Calculated properties

At the r2SCAN+U+rVV10 level, K3NaMn2Cl9 [P-3m1] shows a formation energy relative to the convex hull of 32 meV atom⁻¹, a D(E_F) of 0.14 per eV per atom, a γ_band of 5.0 mJ/(mol K²) and a mass per unit volume of 2.52 g cm⁻³.

At the r2SCAN level, YSc3Ga2 [Pmc21] shows a formation energy relative to the convex hull of 30 meV atom⁻¹, an E_coh of 4.18 eV/atom, a D(E_F) of 0.61 per eV per atom, a γ_band of 8.58 mJ/(mol K²) and a mass per unit volume of 4.42 g cm⁻³.

According to r2SCAN+rVV10, Nb2PtSe4S2 [C2/m] has a formation energy relative to the convex hull of 21 meV atom⁻¹, an E_coh of 4.95 eV/atom, a D(E_F) of 0.14 per eV per atom, a γ_band of 3.06 mJ/(mol K²), a mass per unit volume of 6.63 g cm⁻³ and a SOC-corrected formation energy of -0.872 eV/atom.

At the r2SCAN level, CrRu5Al4 [P4/mmm] shows a formation energy relative to the convex hull of 9 meV atom⁻¹, an E_coh of 5.51 eV/atom, a D(E_F) of 0.62 per eV per atom, a γ_band of 14.7 mJ/(mol K²) and a mass per unit volume of 8.37 g cm⁻³.

At the r2SCAN level, Rh4Ir5 [I4/mmm] shows a formation energy relative to the convex hull of 0.0 meV atom⁻¹, an E_coh of 6.40 eV/atom, a D(E_F) of 0.94 per eV per atom, a γ_band of 19.89 mJ/(mol K²), a mass per unit volume of 18.13 g cm⁻³ and a SOC-corrected formation energy of -0.042 eV/atom.

At the r2SCAN level, Y3RuIn3Ge2 [P-62m] shows a formation energy relative to the convex hull of 0.0 meV atom⁻¹, an E_coh of 4.47 eV/atom, a D(E_F) of 0.28 per eV per atom, a γ_band of 5.85 mJ/(mol K²) and a mass per unit volume of 7.15 g cm⁻³.

According to r2SCAN, Ca2Cu2SbP [P-6m2] has a formation energy relative to the convex hull of 64 meV atom⁻¹, an E_coh of 3.81 eV/atom, a D(E_F) of 0.07 per eV per atom, a γ_band of 1.02 mJ/(mol K²), a mass per unit volume of 4.76 g cm⁻³ and a SOC-corrected formation energy of -0.830 eV/atom.

According to r2SCAN+rVV10, RbAuTe [P63/mmc] has a formation energy relative to the convex hull of 0.0 meV atom⁻¹, an E_coh of 3.12 eV/atom, a D(E_F) of 0.02 per eV per atom, a γ_band of 0.15 mJ/(mol K²), a mass per unit volume of 6.92 g cm⁻³ and a SOC-corrected formation energy of -0.724 eV/atom.

According to r2SCAN, Sc14HfNb [Amm2] has a formation energy relative to the convex hull of 70 meV atom⁻¹, an E_coh of 4.25 eV/atom, a D(E_F) of 1.02 per eV per atom, a γ_band of 38.6 mJ/(mol K²), a mass per unit volume of 3.87 g cm⁻³ and a SOC-corrected formation energy of 0.069 eV/atom.

At the r2SCAN level, V4WCr3 [Pmmm] shows a formation energy relative to the convex hull of 56 meV atom⁻¹, an E_coh of 4.61 eV/atom, a D(E_F) of 0.89 per eV per atom, a γ_band of 16.80 mJ/(mol K²), a mass per unit volume of 8.58 g cm⁻³ and a SOC-corrected formation energy of 0.033 eV/atom.

According to r2SCAN, RhPd7Pt4 [P-3m1] has a formation energy relative to the convex hull of 19 meV atom⁻¹, an E_coh of 4.75 eV/atom, a D(E_F) of 1.57 per eV per atom, a γ_band of 44.5 mJ/(mol K²), a mass per unit volume of 15.05 g cm⁻³ and a SOC-corrected formation energy of -0.014 eV/atom.

According to r2SCAN, Ti2Co2Ir2ZnAl [P-4m2] has a formation energy relative to the convex hull of 0.0 meV atom⁻¹, an E_coh of 5.50 eV/atom, a D(E_F) of 0.29 per eV per atom, a γ_band of 5.52 mJ/(mol K²), a mass per unit volume of 10.72 g cm⁻³ and a SOC-corrected formation energy of -0.725 eV/atom.

According to r2SCAN, BaCu2Al9 [I41/amd] has a formation energy relative to the convex hull of 64 meV atom⁻¹, an E_coh of 3.67 eV/atom, a D(E_F) of 0.35 per eV per atom, a γ_band of 9.8 mJ/(mol K²) and a mass per unit volume of 4.00 g cm⁻³.

According to r2SCAN, NiAsP [Pmn21] has a formation energy relative to the convex hull of 21 meV atom⁻¹, an E_coh of 3.97 eV/atom, a D(E_F) of 0.31 per eV per atom, a γ_band of 2.22 mJ/(mol K²) and a mass per unit volume of 6.09 g cm⁻³.

At the r2SCAN+rVV10 level, CuMnTe4 [P21/c] shows a formation energy relative to the convex hull of 21 meV atom⁻¹, an E_coh of 3.14 eV/atom, a D(E_F) of 0.33 per eV per atom, a γ_band of 4.74 mJ/(mol K²), a mass per unit volume of 6.86 g cm⁻³ and a SOC-corrected formation energy of -0.206 eV/atom.

At the r2SCAN level, FeCu2Al3 [Cmmm] shows a formation energy relative to the convex hull of 9 meV atom⁻¹, an E_coh of 4.12 eV/atom, a D(E_F) of 0.25 per eV per atom, a γ_band of 3.54 mJ/(mol K²) and a mass per unit volume of 5.80 g cm⁻³.

According to r2SCAN, Sm2Zn17 [P63/mmc] has a formation energy relative to the convex hull of 0.0 meV atom⁻¹, a D(E_F) of 0.23 per eV per atom, a γ_band of 10.3 mJ/(mol K²) and a mass per unit volume of 7.88 g cm⁻³.

According to r2SCAN+rVV10, Pm7AgCl12 [R-3] has a formation energy relative to the convex hull of 93 meV atom⁻¹, a D(E_F) of 0.29 per eV per atom, a γ_band of 13.4 mJ/(mol K²), a mass per unit volume of 4.60 g cm⁻³ and a net magnetic moment excluding 4f moments of 2.71 μB per formula unit.

According to r2SCAN, Y4In5 [P63/mcm] has a formation energy relative to the convex hull of 87 meV atom⁻¹, an E_coh of 3.70 eV/atom, a D(E_F) of 0.66 per eV per atom, a γ_band of 14.04 mJ/(mol K²) and a mass per unit volume of 6.45 g cm⁻³.

According to r2SCAN, Nb5Si3P [P63/mcm] has a formation energy relative to the convex hull of 100 meV atom⁻¹, an E_coh of 6.20 eV/atom, a D(E_F) of 0.57 per eV per atom, a γ_band of 12.15 mJ/(mol K²) and a mass per unit volume of 6.86 g cm⁻³.

At the r2SCAN level, Ba4Pt3Ge [Pmm2] shows a formation energy relative to the convex hull of 79 meV atom⁻¹, an E_coh of 4.43 eV/atom, a D(E_F) of 0.41 per eV per atom, a γ_band of 7.68 mJ/(mol K²), a mass per unit volume of 8.06 g cm⁻³ and a SOC-corrected formation energy of -0.760 eV/atom.

According to r2SCAN+rVV10, PtSnTe4 [P2/m] has a formation energy relative to the convex hull of 21 meV atom⁻¹, an E_coh of 3.56 eV/atom, a D(E_F) of 0.23 per eV per atom, a γ_band of 3.30 mJ/(mol K²), a mass per unit volume of 8.06 g cm⁻³ and a SOC-corrected formation energy of -0.277 eV/atom.

At the r2SCAN+rVV10 level, Ca3YbSb3 [Cc] shows a formation energy relative to the convex hull of 3 meV atom⁻¹, an E_coh of 3.69 eV/atom, a D(E_F) of 0.76 per eV per atom, a γ_band of 12.46 mJ/(mol K²), a mass per unit volume of 5.33 g cm⁻³ and a SOC-corrected formation energy of -1.236 eV/atom.

According to r2SCAN+rVV10, Ba2IrBiN [P4/mmm] has a formation energy relative to the convex hull of 60 meV atom⁻¹, an E_coh of 4.69 eV/atom, a D(E_F) of 0.32 per eV per atom, a γ_band of 3.75 mJ/(mol K²), a mass per unit volume of 8.24 g cm⁻³ and a SOC-corrected formation energy of -0.813 eV/atom.

According to r2SCAN, Pd6Sn2P [P-62m] has a formation energy relative to the convex hull of 4 meV atom⁻¹, an E_coh of 4.37 eV/atom, a D(E_F) of 0.19 per eV per atom, a γ_band of 3.96 mJ/(mol K²), a mass per unit volume of 10.41 g cm⁻³ and a SOC-corrected formation energy of -0.532 eV/atom.

At the r2SCAN level, CeUCu2As2O2 [P4mm] shows a formation energy relative to the convex hull of 0.0 meV atom⁻¹, an E_coh of 5.46 eV/atom, a D(E_F) of 0.61 per eV per atom, a γ_band of 11.44 mJ/(mol K²), a mass per unit volume of 8.87 g cm⁻³ and a SOC-corrected formation energy of -1.884 eV/atom.

According to r2SCAN, TiMnRuGa [F-43m] has a formation energy relative to the convex hull of 49 meV atom⁻¹, an E_coh of 4.75 eV/atom, a D(E_F) of 0.45 per eV per atom, a γ_band of 4.24 mJ/(mol K²) and a mass per unit volume of 8.11 g cm⁻³.

According to r2SCAN, Sc3Ni2Ga3 [P-62m] has a formation energy relative to the convex hull of 77 meV atom⁻¹, an E_coh of 4.34 eV/atom, a D(E_F) of 0.61 per eV per atom, a γ_band of 11.44 mJ/(mol K²) and a mass per unit volume of 5.78 g cm⁻³.

According to r2SCAN+rVV10, BaScTe3 [Pnma] has a formation energy relative to the convex hull of 81 meV atom⁻¹, an E_coh of 4.30 eV/atom, a D(E_F) of 0.46 per eV per atom, a γ_band of 5.45 mJ/(mol K²), a mass per unit volume of 5.67 g cm⁻³ and a SOC-corrected formation energy of -1.523 eV/atom.

According to r2SCAN, Bi2ScIrO8 [Cmmm] has a formation energy relative to the convex hull of 102 meV atom⁻¹, an E_coh of 4.71 eV/atom, a D(E_F) of 0.25 per eV per atom, a γ_band of 7.2 mJ/(mol K²), a mass per unit volume of 8.23 g cm⁻³ and a SOC-corrected formation energy of -1.431 eV/atom.

According to r2SCAN, K2Ag2Au [Immm] has a formation energy relative to the convex hull of 18 meV atom⁻¹, an E_coh of 2.30 eV/atom, a D(E_F) of 0.23 per eV per atom, a γ_band of 2.70 mJ/(mol K²), a mass per unit volume of 5.80 g cm⁻³ and a SOC-corrected formation energy of -0.118 eV/atom.

According to r2SCAN, BaPdZn3 [Cmcm] has a formation energy relative to the convex hull of 82 meV atom⁻¹, an E_coh of 2.45 eV/atom, a D(E_F) of 0.35 per eV per atom, a γ_band of 4.20 mJ/(mol K²) and a mass per unit volume of 6.94 g cm⁻³.